First-principles data

BaSeAsPO8 [Cm] by hybrid DFT (HSE06) -> volume of the conventional unit cell 350.5 Å³, number of atoms in the cell 24
Cu3TeS3F [R3m] by sX-LDA -> unit cell volume (hexagonal axes, 24 atoms) 448.8 Å³
In4Ga3N6Sb [R3m] by SevenNet-l3i5 (machine-learned potential) -> conventional cell volume (hexagonal axes) 681.9 Å³, number of atoms in the cell 42
Hf2PtGe [P21/m] by DFT (PBEsol) -> unit cell volume (Z = 2) 148.1 Å³, volume per atom 18.52 Å³
AgAsSe [Pnma] by DFT (PBEsol) -> cell volume 298.2 Å³, number of formula units Z 4
NbMo2 [Fmmm] by DFT (PBE) -> cell volume 197.5 Å³, number of atoms in the cell 12, volume per atom 16.46 Å³
Mg2BeCd2HgS6 [Pm] by SCAN -> unit cell volume 267.1 Å³, number of atoms in the cell 12, volume per atom 22.26 Å³
CoAuCu4Sn6 [P-3m1] by DFT (r2SCAN) -> volume of the conventional unit cell (12 atoms) 226.7 Å³
ZnTe [F-43m] by DFT (PBEsol) -> unit cell volume 223.5 Å³, number of atoms in the cell 8
In4Ga3P6Sb [R3m] by DFT (r2SCAN) -> cell volume (hexagonal axes, Z = 3) 1033 Å³
SD-Li2PO2N by DFT (r2SCAN) -> volume of the unit cell (24 atoms) 228.2 Å³, volume per atom 9.510 Å³
Li6Cr2O7 [P-1] by r²SCAN+U -> unit cell volume 131.1 Å³, number of formula units Z 1, volume per atom 8.740 Å³
BaPt2Cu3 [P6/mmm] by r²SCAN+SOC -> conventional cell volume (Z = 1) 106.9 Å³
In2TeSe [R3m] by revPBE+D3(BJ) -> unit cell volume (hexagonal axes, 12 atoms) 379.4 Å³, volume per atom 31.62 Å³
NbTa4PtAl2 [Pm] by HSEsol+SOC -> volume of the unit cell (Z = 1) 131.4 Å³, volume per atom 16.42 Å³
CuAsS [Imm2] by DFT (r2SCAN) -> unit cell volume 231.2 Å³, number of formula units Z 4